Computed values

| Formula | Symmetry | Method | Volume of the conventional unit cell [Å³] | Number of atoms in the cell |
|---|---|---|---|---|
| ordered Hf0.25Zr1.75N | P3m1 | PET-OMAD-S (machine-learned potential) | 189.9 | 12 |